Simulation summary

Task: estimate the r²SCAN result for Sn5RhCa (space group P4/mmm).
Answer: energy width ΔE of the hyperbolic window 0.00 eV and interband ε_2 averaged over 800–2500 nm 55

Task: estimate the PBEsol+U result for Ru2BiLaO7 (space group Imma) (remark: has imaginary modes).
Answer: electronic dielectric constant 10.0, refractive index n 3.16, refractive index anisotropy (Δn) 0.332, sub-bandgap reflectance 0.270, electronic polarizability volume 25.0 Å³ per formula unit and highest LO frequency of the IR-active modes 625 cm^-1

Q: What does derived from first-order quasi-harmonic phonons in HSE06 (with r²SCAN's k-mesh correction) give for TaAgCa2O6 (space group P21/m)?
A: The relaxation strength for thermoelastic damping at 300 K from HSE06 is 6.44 parts per thousand.

Q: What does r²SCAN+rVV10 give for Na2MgHf2Te6 (space group C2/m)?
A: The number of electrons in occupied 5d states per Hf atom is 2.7, the number of electrons in occupied 5s states per Te atom is 1.8, the VBM-referenced center of mass of the occupied Te 5s partial DOS is -10.88 eV, the number of electrons in occupied 5p states per Te atom is 4.8 and the VBM-referenced center of mass of the occupied Te 5p partial DOS is -2.43 eV.

Task: estimate the r²SCAN result for Al0.61Nb0.22Hf0.17O1.805 glass (remark: a learned potential made the glass).
Answer: static dielectric constant ε_0 13.427

Q: What does r²SCAN give for MnRuRh4 (space group P4/mmm)?
A: The shear modulus G is 150 GPa, the elastic modulus (E) is 372 GPa, the lateral contraction ratio ν is 0.24, the density ρ is 11.6 g/cm³, the bulk modulus of elasticity is 243 GPa and the universal anisotropy index (5G_V/G_R + K_V/K_R − 6) is 0.35.

Q: What does r²SCAN give for Co2YGeC (space group Cmcm) (remark: metallic, and in good metals electrons carry most of the heat)?
A: The K/G is 1.76, the longitudinal wave speed c_L is 6.11 km/s, the shear wave velocity is 3.48 km/s, the Debye-averaged speed of sound is 3.86 km/s, the T_D is 483 K and the κ_L,min is 1.3 W m-1 K-1.

Task: estimate the r²SCAN result for Zn12Cr (space group I4/mmm).
Answer: interband contribution to ε_2 at 0.5 eV 103, interband contribution to ε_2 at 0.75 eV 71, interband contribution to ε_2 at 1 eV 62, interband contribution to ε_2 at 1.25 eV 43, interband contribution to ε_2 at 1.5 eV 40 and interband contribution to ε_2 at 2 eV 36

Q: What does r²SCAN+rVV10 give for K3Ge2I7 (space group I4/mmm)?
A: The principal component of the electric field gradient at the germanium site is -0.38 ×10²¹ V/m², the electric field gradient asymmetry η at the germanium nucleus is 0.00, the Ge quadrupolar coupling magnitude is 1.80 MHz and the Ge NQR frequency ν_NQR (highest line) is 0.299 MHz.

Task: estimate the r²SCAN result for La3BC3 (space group Cmcm).
Answer: mean Bader charge on lanthanum atoms 1.65 e, mean Bader charge on boron atoms 1.59 e and mean Bader charge on carbon atoms -2.18 e

Task: estimate the rVV10 result for a sheet of BiTeSe4 (space group P-1) (3 ML).
Answer: energy of cleavage 0.49 J/m²

Task: estimate the r²SCAN result for PbRhSr (space group C2/m).
Answer: reflectivity for light of wavelength 450 nm 44 %, reflectivity for light of wavelength 550 nm 52 %, reflectivity for light of wavelength 633 nm 57 % and reflectivity for light of wavelength 650 nm 57 %